Calculated properties

| Compound | Space group | Case | Theory | Remark | Result |
|---|---|---|---|---|---|
| Ba$_3$NP | P6$_3$/mmc | - | PBEsol | doubtful | low-frequency dielectric constant 82 |
| CuMn$_2$InSe$_4$ | I-42m | - | r2SCAN+rVV10 | - | phonon free energy F$_{ph}$(50 K) 26 meV per atom; phonon free energy F$_{ph}$(100 K) 20 meV per atom; phonon free energy F$_{ph}$(200 K) -3 meV per atom; phonon free energy F$_{ph}$(298 K) -38 meV per atom; phonon free energy F$_{ph}$(600 K) -188 meV per atom; phonon free energy F$_{ph}$(1000 K) -446 meV per atom |
| Np(SO$_4$)$_2$ | C2/m | - | r2SCAN+U | - | nearest-neighbour bond length d(S–O) 1.46 Å; nearest-neighbour bond length d(Np–O) 2.30 Å |
| Ba$_3$Fe$_2$TiO$_9$ | P6$_3$mc | - | r2SCAN+U | - | electron density-of-states effective mass 4.9 m0; N$_c$ at room temperature 2.7e+20 cm⁻³; separation between the lowest conduction band and the next one of the same spin 0.50 eV; hole effective mass m$_p$* 3.9 m0; hole DOS effective mass 3.4 m0; effective DOS N$_v$ (T = 300 K) 1.6e+20 cm⁻³ |
| CsGaH$_3$ | C2/m | - | r2SCAN | - | V/N 20 Å3/atom |
| CaSnO$_3$ | C2/m | - | evGW0@r2SCAN | - | calculated smallest valence-to-conduction band gap at the same k-point 4.557 eV |
| Li$_2$SeO$_4$ | R-3 | - | r2SCAN | - | low-frequency dielectric constant 5 |
| Hf$_2$TiAu | P4/mmm | - | r2SCAN | - | Ti NQCC (absolute value) 6.31 MHz; maximum titanium nuclear quadrupole resonance (NQR) frequency 1.35 MHz |
| Si$_4$CGe$_3$ | Amm2 | - | r2SCAN | - | softest optical mode frequency at q = 0 (negative if unstable) 90.96 cm^-1 |
| Ca$_4$OS$_3$ | Pmn2$_1$ | - | PET-MAD-S 1.6 (machine-learned potential) | - | softest optical mode frequency at q = 0 (negative if unstable) 51.59 cm^-1 |
| C7H3NF2 | P-1 | - | r2SCAN+rVV10 shifted to the HSE06 gap | - | principal refractive index at 589 nm (axis close to the bc-plane normal) 1.45; n (λ = 589 nm, E at 19° to c) 1.84; refractive index at 589 nm in a direction 40° from the b axis 2.10 |
| LiMoO2(PO4) | Pbcn | - | HSE06 | - | calculated band gap E$_g$ 4.0 eV |
| Ga(010) on NaTaO3(001) (orthorhombic perovskite structure) | - | - | r2SCAN+rVV10 | this method failed a lab check: a work of adhesion's change between two substrates | reversible work per unit area to separate the interface into two free surfaces 0.86 J m-2; adhesion work (no more than twice the surface energy of the metal) 0.86 J m-2; Young–Dupré contact angle 111 degrees |
| stoiberite (Cu$_5$V$_2$O$_{10}$) | - | (10-1) surface plane, O-terminated, with O, O, Cu, CuO and O beneath, from the bulk band edges | r2SCAN | - | E$_{vac}$ − E$_{VBM}$ 6.7 eV |
| Ba$_2$ZnS$_3$ | Pnma | - | r2SCAN+rVV10 | - | energy separation between the two highest valence bands 0.00 eV |
| Na$_3$AsSe$_4$ | I-43m | - | PET-OMAD-S+D3(BJ) (machine-learned potential) | without LO-TO splitting | highest-frequency Γ mode without LO–TO splitting 278 cm^-1 |